## Hf2NbTe (space group P4/mmm)
r2SCAN results
average Bader volume per Hf atom: 17.5 Å³
average Bader volume per Nb atom: 21.1 Å³
average Bader volume per Te atom: 27.2 Å³

## zinkosite (ZnSO4)
r2SCAN results
energy above the hull (EAH): 0.0 meV/atom
cohesive energy: 4.20 eV atom⁻¹
D_calc: 3.91 g cm⁻³
experiment: cohesive energy = 2389 kJ/mol (enthalpy of atomisation at 298.15 K), density = 3.8 g/cm³ (orthorhombic, 298 K)

## hexagonal Li2O2 (space group No. 187)
r2SCAN results
max. phonon frequency: 843 cm-1
average phonon frequency: 401 cm-1
equivalent Debye temperature for the first phonon frequency moment: 769 K
max. phononic bandgap width: 123 cm-1
ZPE: 74.6 meV/atom
heat capacity per unit mass at constant volume and 298 K: 1.59 J g⁻¹ K⁻¹

## Y2FeIr2 (space group Immm)
r2SCAN results
incompressibility: 134 GPa

## tetragonal Zn5NiTi4 (space group No. 123)
r2SCAN results
elastic constant C11: 187 GPa
elastic constant C12: 68.1 GPa
elastic constant C13: 109 GPa
elastic constant C33: 154 GPa
elastic constant C44: 113 GPa
elastic constant C66: 60.5 GPa

## monoclinic Pt3Sr2O8 (space group No. 12)
r2SCAN results
Pt 5d electron count per atom (filled states): 7.6
band center ε_5d − E_VBM of occupied Pt states: -4.03 eV
O 2p electron count per atom (filled states): 5.0
band center ε_2p − E_VBM of occupied O states: -3.89 eV

## monoclinic NpHgLiO5 (space group No. 15)
r²SCAN shifted to the HSE06 gap+SOC results
static index of refraction (electronic only): 2.15
electronic contribution to the dielectric constant: 4.61
refractive index n (λ = 589 nm): 2.30
Δn(λ → ∞): 0.136
birefringence at 589 nm: 0.195
absorption threshold for vertical transitions at α = 1 μm⁻¹: 2.34 eV

## tetragonal La2AsTe (space group No. 123)
PBEsol results
volume per atom: 31 Å3/atom

## LaNiAuAl2 (space group P4/nmm)
r2SCAN results
principal component of the electric field gradient at the lanthanum site: 4.86 ×10²¹ V/m²
EFG asymmetry parameter η at the La site: 0.00
size of the La NMR quadrupolar coupling C_Q: 24.2 MHz
La NQR frequency ν_NQR (highest line): 5.19 MHz
principal component of the electric field gradient at the nickel site: 1.85 ×10²¹ V/m²
EFG asymmetry parameter η at the Ni site: 0.00

## trigonal NiAs2O6 (space group No. 162)
r²SCAN+U results
mean Bader effective charge Q_B of Ni: 1.45 e
mean Bader effective charge Q_B of As: 2.90 e
mean Bader effective charge Q_B of O: -1.21 e

## orthorhombic ZnMgLa2Se5 (space group No. 36)
r2SCAN results
strongest IR peak position: 176 cm-1
integrated molar absorption coefficient of the strongest IR band: 512 km/mol
total intensity of the IR-active modes: 2937 km/mol
wavenumber of the highest-lying longitudinal polar phonon: 264 cm-1

## orthorhombic Bi2BaO4 (space group No. 63)
HSE06 results
remark: without LO-TO splitting
maximum zone-center phonon frequency (no LO-TO splitting): 524 cm-1

## orthorhombic C7H5F2NO2 (space group No. 19)
r²SCAN+rVV10 results
energy above the hull (EAH): 380 meV/atom
cohesive energy: 5.00 eV atom⁻¹
D_calc: 1.75 g cm⁻³

## Pmn21 Ag3PS4(010) on Fm-3m HgF2(111)
r²SCAN+rVV10 results
separation work: 0.695 J m⁻²
shortest distance across the interface: 2.46 Å
potential step due to the interface dipole: -0.780 eV

## rhombohedral In2Sr4Ba (space group No. 166)
r2SCAN results
optical absorption per unit volume of a small spherical particle in water between 400 and 700 nm: 27 μm²/μm³
optical absorption per unit volume of a small spherical particle in water between 700 and 1350 nm: 6.8 μm²/μm³

## orthorhombic ZrSrO3 (space group No. 62), Sr-site Rb, 1 in 8
PBEsol results
substitutional energy: 4.9 eV